Simulation summary

According to r2SCAN+rVV10, Fe(OH)Cl (#12) has a formation enthalpy of -1.2 eV/atom.